Simulation summary

| formula | space group | system | functional | remark | result |
|---|---|---|---|---|---|
| chalcopyrite AlCuS₂ | I-42d | hole transport | HSE06 + SOC | - | highest power factor over relaxation time (with a coefficient of at least 100 microvolt per K, 300 K) 14 ×10¹⁰ W/(m K² s) |
| SmNaTe₂ | R-3m | hole transport | HSE06 | - | highest power factor over relaxation time (300 K) 13 ×10¹⁰ W/(m K² s); highest power factor over relaxation time (600 K) 34 ×10¹⁰ W/(m K² s); highest power factor over relaxation time (900 K) 54 ×10¹⁰ W/(m K² s) |
| GeSiSe₃ | C2/m | CB electrons | r²SCAN + SOC | The undoped crystal's own electrons and holes change the coefficient by 10 μV/K or more up to 10¹⁸ per cm³ at 900 K, and the second set's often at heavier doping and lower temperature too. Those values hang on the gap, and on giving electrons and holes the same relaxation time. r2SCAN usually makes a gap too narrow. HSE06 gives these bands a gap of 1.55 eV | highest power factor over relaxation time (600 K) 24 ×10¹⁰ W/(m K² s); highest power factor over relaxation time (900 K) 43 ×10¹⁰ W/(m K² s) |
| Cu2HgSnTe3Se | Cm | electrons | HSE06 + SOC | - | highest power factor over relaxation time (with a coefficient of at least 100 microvolt per K, 300 K) 2.1 ×10¹⁰ W/(m K² s); highest power factor over relaxation time (with a coefficient of at least 100 microvolt per K, 600 K) 6.6 ×10¹⁰ W/(m K² s); highest power factor over relaxation time (with a coefficient of at least 100 microvolt per K, 900 K) 16 ×10¹⁰ W/(m K² s) |
| Sc4C3 | I-43d | holes | r²SCAN + SOC | The undoped crystal's own electrons and holes change the coefficient by 10 μV/K or more up to 10¹⁸ per cm³ at 600 K and up to 10¹⁹ at 900 K, and the second set's often at heavier doping and lower temperature too. Those values hang on the gap, and on giving electrons and holes the same relaxation time. r2SCAN usually makes a gap too narrow. HSE06 gives these bands a gap of 1.01 eV | highest power factor over relaxation time (300 K) 6.6 ×10¹⁰ W/(m K² s); highest power factor over relaxation time (600 K) 18 ×10¹⁰ W/(m K² s); highest power factor over relaxation time (900 K) 31 ×10¹⁰ W/(m K² s) |
| ordered GeTe₀.₅Se₀.₅ | Pm | hole transport | r²SCAN + SOC | The undoped crystal's own electrons and holes change the coefficient by 10 μV/K or more up to 10¹⁸ per cm³ at 300 K, up to 10¹⁹ at 600 K and up to 10²⁰ at 900 K, and the second set's often at heavier doping and lower temperature too. Those values hang on the gap, and on giving electrons and holes the same relaxation time. r2SCAN usually makes a gap too narrow. HSE06 gives these bands a gap of 0.11 eV | highest power factor over relaxation time (300 K) 16 ×10¹⁰ W/(m K² s); highest power factor over relaxation time (600 K) 49 ×10¹⁰ W/(m K² s); highest power factor over relaxation time (900 K) 86 ×10¹⁰ W/(m K² s) |
| Bi₂C₃O₉ | I2₁3 | hole transport | r²SCAN + SOC | - | highest power factor over relaxation time (300 K) 14 ×10¹⁰ W/(m K² s); highest power factor over relaxation time (600 K) 26 ×10¹⁰ W/(m K² s); highest power factor over relaxation time (900 K) 34 ×10¹⁰ W/(m K² s) |
| In2Si2O7 | Fd-3m | electrons | HSE06 + SOC | - | highest power factor over relaxation time (300 K) 2.3 ×10¹⁰ W/(m K² s); highest power factor over relaxation time (600 K) 6.4 ×10¹⁰ W/(m K² s); highest power factor over relaxation time (900 K) 11 ×10¹⁰ W/(m K² s) |
| WSiO₅ | C2/c | hole transport | HSE06 + SOC | - | highest power factor over relaxation time (300 K) 17 ×10¹⁰ W/(m K² s); highest power factor over relaxation time (600 K) 30 ×10¹⁰ W/(m K² s); highest power factor over relaxation time (900 K) 35 ×10¹⁰ W/(m K² s) |
| CaSnB₂O₆ | R-3 | CB electrons | HSE06 + SOC | - | highest power factor over relaxation time (300 K) 3.7 ×10¹⁰ W/(m K² s); highest power factor over relaxation time (600 K) 11 ×10¹⁰ W/(m K² s); highest power factor over relaxation time (900 K) 20 ×10¹⁰ W/(m K² s) |
| Sr4MgSi2N6 | Fddd | electrons | r²SCAN + SOC | - | highest power factor over relaxation time (with a coefficient of at least 100 microvolt per K, 300 K) 2.5 ×10¹⁰ W/(m K² s); highest power factor over relaxation time (with a coefficient of at least 100 microvolt per K, 600 K) 12 ×10¹⁰ W/(m K² s) |
| ordered Mg₀.₇₅Hg₀.₂₅Te | P-43m | CB electrons | HSE06 + SOC | - | highest power factor over relaxation time (with a coefficient of at least 100 microvolt per K, 300 K) 2.9 ×10¹⁰ W/(m K² s) |
| β-YF₃ | - | CB electrons | HSE06 + SOC | - | highest power factor over relaxation time (300 K) 19 ×10¹⁰ W/(m K² s); highest power factor over relaxation time (600 K) 30 ×10¹⁰ W/(m K² s); highest power factor over relaxation time (900 K) 32 ×10¹⁰ W/(m K² s) |
| Sr₂NI | R-3m | hole transport | r²SCAN + SOC | The holes are so heavy that they may hop rather than move in bands, which the calculation assumes | highest power factor over relaxation time (300 K) 16 ×10¹⁰ W/(m K² s); highest power factor over relaxation time (600 K) 22 ×10¹⁰ W/(m K² s); highest power factor over relaxation time (900 K) 25 ×10¹⁰ W/(m K² s) |
| Al₄BaS₇ | Pmn2₁ | CB electrons | r²SCAN + SOC | - | highest power factor over relaxation time (600 K) 23 ×10¹⁰ W/(m K² s); highest power factor over relaxation time (900 K) 37 ×10¹⁰ W/(m K² s) |
| Sn₂Rb₂O₃ | R-3m | CB electrons | r²SCAN + SOC | - | highest power factor over relaxation time (300 K) 4.2 ×10¹⁰ W/(m K² s); highest power factor over relaxation time (600 K) 15 ×10¹⁰ W/(m K² s); highest power factor over relaxation time (900 K) 30 ×10¹⁰ W/(m K² s) |
| ordered Cd₀.₇₅Zn₀.₂₅Se | P-43m | hole transport | HSE06 + SOC | - | highest power factor over relaxation time (with a coefficient of at least 100 microvolt per K, 600 K) 23 ×10¹⁰ W/(m K² s) |
| ZrCl | R-3m | electrons | HSE06 + SOC | - | highest power factor over relaxation time (300 K) 11 ×10¹⁰ W/(m K² s); highest power factor over relaxation time (600 K) 26 ×10¹⁰ W/(m K² s); highest power factor over relaxation time (900 K) 33 ×10¹⁰ W/(m K² s) |
| Ca5Ge2N6 | C2/c | electrons | r²SCAN + SOC | - | highest power factor over relaxation time (300 K) 2.3 ×10¹⁰ W/(m K² s) |
| SnP₂S₆ | R3 | hole transport | HSE06 + SOC | - | highest power factor over relaxation time (300 K) 19 ×10¹⁰ W/(m K² s); highest power factor over relaxation time (600 K) 43 ×10¹⁰ W/(m K² s); highest power factor over relaxation time (900 K) 53 ×10¹⁰ W/(m K² s) |
| BaLaAuSe2S | Cmcm | holes | HSE06 + SOC | - | highest power factor over relaxation time (with a coefficient of at least 100 microvolt per K, 300 K) 3.9 ×10¹⁰ W/(m K² s) |
| KGaH2 | Cmcm | electrons | r²SCAN + SOC | - | highest power factor over relaxation time (300 K) 5.3 ×10¹⁰ W/(m K² s); highest power factor over relaxation time (600 K) 17 ×10¹⁰ W/(m K² s); highest power factor over relaxation time (900 K) 33 ×10¹⁰ W/(m K² s) |
| C6H3CsN2O6 | P-1 | electrons | HSE06 + SOC | - | highest power factor over relaxation time (300 K) 7.9 ×10¹⁰ W/(m K² s); highest power factor over relaxation time (600 K) 8.3 ×10¹⁰ W/(m K² s); highest power factor over relaxation time (900 K) 6.9 ×10¹⁰ W/(m K² s) |
| monoclinic double perovskite NbYSr₂O₆ | - | hole transport | r²SCAN + SOC | The holes are so heavy that they may hop rather than move in bands, which the calculation assumes | highest power factor over relaxation time (300 K) 17 ×10¹⁰ W/(m K² s); highest power factor over relaxation time (600 K) 20 ×10¹⁰ W/(m K² s) |
| GaCdPS | R3m | CB electrons | r²SCAN + SOC | - | highest power factor over relaxation time (300 K) 1.4 ×10¹⁰ W/(m K² s); highest power factor over relaxation time (600 K) 9.6 ×10¹⁰ W/(m K² s); highest power factor over relaxation time (900 K) 27 ×10¹⁰ W/(m K² s) |
| YK₃F₆ | P2₁/c | CB electrons | r²SCAN + SOC | - | highest power factor over relaxation time (600 K) 8.9 ×10¹⁰ W/(m K² s); highest power factor over relaxation time (900 K) 16 ×10¹⁰ W/(m K² s) |
| V₂SrO₆ | C2/c | CB electrons | r²SCAN + SOC | - | highest power factor over relaxation time (300 K) 14 ×10¹⁰ W/(m K² s); highest power factor over relaxation time (600 K) 25 ×10¹⁰ W/(m K² s); highest power factor over relaxation time (900 K) 25 ×10¹⁰ W/(m K² s) |
| Sn₂La₂O₇ pyrochlore | - | hole transport | r²SCAN + SOC | - | highest power factor over relaxation time (300 K) 18 ×10¹⁰ W/(m K² s); highest power factor over relaxation time (600 K) 33 ×10¹⁰ W/(m K² s); highest power factor over relaxation time (900 K) 38 ×10¹⁰ W/(m K² s) |
| RbSbO2 | C2/c | holes | HSE06 + SOC | - | highest power factor over relaxation time (300 K) 20 ×10¹⁰ W/(m K² s); highest power factor over relaxation time (600 K) 31 ×10¹⁰ W/(m K² s); highest power factor over relaxation time (900 K) 38 ×10¹⁰ W/(m K² s) |
| Zn₄Cu₂Sr₉O₁₄ | C2/m | CB electrons | r²SCAN + SOC | - | highest power factor over relaxation time (300 K) 4.1 ×10¹⁰ W/(m K² s); highest power factor over relaxation time (600 K) 9.0 ×10¹⁰ W/(m K² s); highest power factor over relaxation time (900 K) 13 ×10¹⁰ W/(m K² s) |
| Cd₂CaSb₂ | P-3m1 | CB electrons | r²SCAN + SOC | The undoped crystal's own electrons and holes change the coefficient by 10 μV/K or more up to 10¹⁸ per cm³ at 600 K and up to 10¹⁹ at 900 K, and the second set's often at heavier doping and lower temperature too. Those values hang on the gap, and on giving electrons and holes the same relaxation time. r2SCAN usually makes a gap too narrow. HSE06 gives these bands a gap of 0.56 eV | highest power factor over relaxation time (with a coefficient of at least 100 microvolt per K, 300 K) 13 ×10¹⁰ W/(m K² s) |
| HgCd3Te4 | P-43m | electrons | r²SCAN + SOC | The undoped crystal's own electrons and holes change the coefficient by 10 μV/K or more up to 10¹⁸ per cm³ at 900 K, and the second set's often at heavier doping and lower temperature too. Those values hang on the gap, and on giving electrons and holes the same relaxation time. r2SCAN usually makes a gap too narrow. HSE06 gives these bands a gap of 0.82 eV | highest power factor over relaxation time (300 K) 0.91 ×10¹⁰ W/(m K² s); highest power factor over relaxation time (600 K) 3.5 ×10¹⁰ W/(m K² s); highest power factor over relaxation time (900 K) 7.9 ×10¹⁰ W/(m K² s) |